Computed values

crystal & space group & functional & calculated band gap, with any spin-orbit shift, less the depth of the self-trapped electron's level [eV] \\
\hline
TlAlTiGeO$_{6}$ & #5 & derived from HSE06, and from the study of self-trapping (r2SCAN, with the carrier's self-interaction removed), with any spin-orbit correction & 2.94 \\